Simulation summary

* KLaHf$_2$O$_6$ in I-42m: DFT (r2SCAN) density 7.69 g/cm³, energy above competing phases -2 meV/atom, cohesive energy 6.98 eV/atom
* Sc$_2$Os$_2$O$_7$ in Fd-3m: DFT (r2SCAN) density 7.953 g/cm³, mean distance to the nearest neighbour 2.043 Å, lattice constant a 9.908 Å, mean distance from the Sc site to its 2 nearest neighbours 2.145 Å